Task: estimate the r2SCAN meta-GGA result for Al6AuDy2Si4 (space group R-3m, rhombohedral) (remark: not the ground state).
Answer: cell volume (hexagonal axes, Z = 3) 774.9 Å³

Q: What does r2SCAN+rVV10 give for Ba2H2BrF (space group P3m1)?
A: The cell volume (Z = 1) is 129.7 Å³.

Task: estimate the HSEsol result for Ni5Cr (space group Cmmm, orthorhombic) (remark: doubtful: the cell isn't fully relaxed).
Answer: cell volume (12 atoms) 133.0 Å³ and volume per atom 11.08 Å³

Task: estimate the DFT (PBE) result for SrNi2P2 (space group Immm).
Answer: cell volume (30 atoms) 494.4 Å³

Q: What does rev-vdW-DF2 give for SnWSe4 (space group P2/m)?
A: The cell volume (Z = 1) is 143.9 Å³.

Q: What does Stillinger-Weber (force field) give for ordered Cd0.4Hg0.4Zn0.2Te (space group Cm, monoclinic)?
A: The cell volume is 653.3 Å³, the number of atoms in the cell is 20 and the volume per atom is 32.67 Å³.

Q: What does r2SCAN meta-GGA give for Al2C (space group R-3m, rhombohedral)?
A: The cell volume (hexagonal axes, Z = 3) is 119.1 Å³.

Q: What does r2SCANh give for AlSrGeH (space group P3m1, trigonal)?
A: The cell volume (4 atoms) is 77.40 Å³.

Task: estimate the HSE06 hybrid DFT result for CdZnZrLa (space group I4/mmm, tetragonal).
Answer: cell volume (16 atoms) 384.6 Å³

Q: What does AM05 give for LiAlS2 (space group R-3m)?
A: The cell volume (hexagonal axes) is 232.4 Å³ and the number of formula units Z is 3.

Q: What does r2SCAN meta-GGA give for Ga2PdIr (space group P4/mmm, tetragonal)?
A: The cell volume is 57.00 Å³ and the number of formula units Z is 1.

Task: estimate the r2SCAN meta-GGA result for CuEr2RbS4 (space group Cmcm, orthorhombic).
Answer: cell volume (Z = 4) 730.6 Å³

Q: What does HSE06+D3 give for YBi3O6 (space group R3m)?
A: The cell volume (hexagonal axes, Z = 3) is 498.3 Å³.

Q: What does PET-OMat-S (machine-learned potential) give for PdAuPtSn2 (space group P3m1)?
A: The cell volume is 101.1 Å³ and the number of formula units Z is 1.

Task: estimate the DFT (PBEsol) result for Zr4Si4Te2SeS (space group I4mm, tetragonal).
Answer: cell volume 462.7 Å³ and number of formula units Z 2

Q: What does DFT (PBEsol) give for LiYO2 (space group R-3m, rhombohedral)?
A: The cell volume (hexagonal axes) is 177.9 Å³ and the number of formula units Z is 3.